FeCo4Ir7 [P2/m] by GGA-PBEsol (remark: another spin order may be lower) => magnetic moment 5.33 μB per formula unit
Zr2Ir2FeCo [C2/m] by GGA-PBEsol (remark: another spin order may be lower) => net magnetic moment 2.14 μB per formula unit
Cu4CoSn2S7 [C2] by rSCAN (remark: not the ground state) => magnetic moment 3.00 μB/formula unit
CoPtNi2 [P2/m] by GGA-PBEsol (remark: another spin order may be lower) => net magnetic moment 3.36 μB per formula unit
Ti2In5 [P4/mbm] by r²SCAN => total magnetic moment per formula unit 0.00 μB
VZnCd2Sn3 [C2/m] by GGA-PBEsol (remark: not the ground state) => magnetic moment 1.45 μB per formula unit
SiSe2 [C2/c] by HSE06+D3 => net magnetic moment per formula unit 0.00 μB
AgGa2Si2As5 [P21] by r²SCAN => total spin moment 0.00 μB/formula unit
Y2CrAlC [P4/mmm] by r²SCAN => total spin moment per formula unit 0.00 μB
InGa2AlO6 [Pna21] by HSE => net moment per formula unit 0.00 μB
CrMnB3 [Cmcm] by r²SCAN => total magnetic moment per formula unit 0.00 μB
Lu3Pt2Ga9 [Imm2] by r²SCAN => total magnetic moment 0.00 μB/formula unit
ScAgIn [P63/mmc] by r²SCAN => magnetic moment per formula unit 0.40 μB
MoVS4 [P-6m2] by PBE+D3(BJ) => magnetic moment 0.74 μB/formula unit
Ir2HfIn [I4/mmm] by r²SCAN => magnetic moment 0.00 μB/formula unit
TaTi2RuO8 [Pmmm] by GGA-PBEsol (remark: another spin order may be lower) => total spin moment per formula unit 1.12 μB
Rb2ZrO(P2O7) [Pnma] by r²SCAN => total magnetic moment 0.00 μB/formula unit
AlTi3Si3O12N [R3] by r²SCAN => total magnetic moment per formula unit 0.00 μB
Fe3CoSi4 [R3] by GGA-PBEsol => net magnetic moment per formula unit 1.60 μB
Cd2SnSiAs4 [I-4] by r2SCAN+rVV10 => net magnetic moment 0.00 μB/formula unit
RbBa2V2F11 [I4/mmm] by r2SCAN+U => magnetic moment per formula unit 0.00 μB
TcIrAl3 [Cmcm] by r²SCAN => net magnetic moment 0.00 μB per formula unit
NiAs-type chromium antimonide [P63/mmc] by GGA-PBEsol (remark: other calculations of this phase find no net moment) => magnetic moment 2.61 μB per formula unit
V4Fe3Co3Al2 [I4/mmm] by optPBE-vdW (remark: another spin order may be lower) => magnetic moment per formula unit 4.28 μB
KInSe2 [C2/c] by HSE06+D3 => net magnetic moment 0.00 μB/formula unit
Ba16Cu31InO32 [C2/m] by HSE => magnetic moment 0.00 μB/formula unit
MnPdP [P-62m] by optB88-vdW (remark: not the ground state) => net magnetic moment per formula unit 3.56 μB
Pt10Au3Zn9 [C2/m] by r²SCAN => net magnetic moment 0.00 μB/formula unit
LiCu2SbO4 [C2/c] by r²SCAN => total magnetic moment 0.00 μB per formula unit
Sr6O3N2 [C2/m] by GGA-PBE => net moment 0.00 μB/formula unit
MgAl2SiN4 [Pmn21] by HSE => net moment 0.00 μB/formula unit
ZrV2S2Se4 [C2/m] by LDA (remark: another spin order may be lower) => net magnetic moment 1.53 μB per formula unit